Calculated properties

amorphous Sb29S38Se33 was studied in r²SCAN+rVV10 (remark: this method failed its lab check; its conductivities tend to be low), where its thermal diffusivity D at T = 300 K equals 0.117 mm²/s.